According to G₀W₀@HSE06 with spin-orbit coupling, Na2AuAs in Cmcm (start: HSE06) has a G0W0 class margin of 1.19 eV and an E_inv (G0W0, negative for inverted bands) of 1.19 eV.